Simulation summary

Calculations on CaNb2Se6 (No. 12) with PBEsol yield a hole effective mass (harmonic mean over directions) of 0.283 m_e, a G_H of 11.26 GPa, an E_VRH of 30.41 GPa, a Voigt-Reuss-Hill Poisson ratio ν_VRH of 0.350 and a v_L (polycrystal) of 3.193 km/s.